r²SCAN run on tetragonal BiPaSi2O8 (I-4m2) finished: me* = 21.00 m0
GGA-PBEsol run on BaSiO3 (P212121), at 1.5 GPa finished: me* = 0.42 m0
r²SCAN run on Sr4ZnCuO6 (C2/m) (remark: doubtful) finished: me* = 2.41 m0
r2SCAN+rVV10, without spin-orbit coupling, over all directions run on ScRhO3 (R3c) finished: me* = 2.83 m0
r2SCAN+rVV10 run on GeBi4STe6 (P-3m1) finished: me* = 0.26 m0
GGA-PBEsol run on orthorhombic ZnCd2Te3 (Cmc21) finished: me* = 0.07 m0
r2SCAN+rVV10 run on cubic Rb2LiPBr6 (Fm-3m) finished: me* = 0.48 m0
r²SCAN run on tetragonal Rb2RhBr2F4 (I4/mmm) finished: me* = 48.00 m0
r²SCAN run on YZrNO2 (I212121) finished: me* = 0.59 m0
GGA-PBEsol run on trigonal MgHg2Zn5S8 (P3m1) finished: me* = 0.14 m0
HSE06+D3 run on rhombohedral C5N4 (R3c) (remark: doubtful) finished: me* = 2.75 m0
r2SCAN+rVV10 run on triclinic C18S2F10 (P-1) finished: me* = 2.90 m0
r²SCAN run on AgGe2AsS6 (C2/c) finished: me* = 1.20 m0
r2SCAN+U run on triclinic MnVO3 (P-1) finished: me* = 7.60 m0
r2SCAN+rVV10 run on CsIBr6 (C2/m) finished: me* = 0.37 m0
mBJ run on monoclinic Ga3AlP3N (Pm) finished: me* = 0.25 m0